Simulation summary

1. tetragonal Bi₅SiS₄ in I4/m: HISS unit cell volume 517.9 Å³, number of atoms in the cell 20, volume per atom 25.89 Å³
2. monoclinic Mn₂Au₄Pd₃ in C2/m: r²SCAN+rVV10 (remark: not the ground state) unit cell volume (18 atoms) 284.6 Å³
3. tetragonal YGaO₂Te in P4mm: DFT-LDA unit cell volume (5 atoms) 87.53 Å³
4. rhombohedral Na₂LiGaF₆ in R3: r2SCAN meta-GGA unit cell volume (hexagonal axes) 330.6 Å³, number of formula units Z 3
5. monoclinic Tl₉GaTi₃O₁₂ in Pm: r2SCAN meta-GGA unit cell volume 484.0 Å³, number of formula units Z 1, volume per atom 19.36 Å³
6. orthorhombic LaPd₅As₃ in Cmcm: r2SCAN meta-GGA unit cell volume (Z = 4) 657.4 Å³
7. Mg2Mo2FeO8 in Cmce: PBE+U unit cell volume 642.2 Å³, number of formula units Z 4
8. rhombohedral TeS₂ in R3̄m: HSE06+D3 unit cell volume (hexagonal axes, 9 atoms) 211.4 Å³
9. tetragonal RhCoAl₂ in P4/mmm: DFT (PBE) unit cell volume (Z = 1) 50.38 Å³, volume per atom 12.60 Å³
10. rhombohedral Bi₁₀Se₃ in R3̄m: r²SCAN+rVV10 unit cell volume (hexagonal axes, 39 atoms) 1296 Å³
11. tetragonal LiYAsH in P4/nmm: r²SCAN+rVV10 unit cell volume (Z = 2) 136.2 Å³
12. tetragonal SrMgZnSi₂ in I4̄m2: OFR2 unit cell volume (10 atoms) 202.5 Å³
13. SrCuScSeS2 in Cmcm: r2SCAN meta-GGA unit cell volume 511.2 Å³, number of atoms in the cell 24, volume per atom 21.30 Å³
14. ThCr2Si2-type BaRu₂As₂: r2SCAN meta-GGA unit cell volume (Z = 2) 215.0 Å³
15. HfSnSe4 in Pc: PET-MAD-S 1.6 (machine-learned potential) unit cell volume 285.7 Å³, number of formula units Z 2
16. cubic SrCl₂: PET-OMAD-S (machine-learned potential) unit cell volume 329.6 Å³, number of formula units Z 4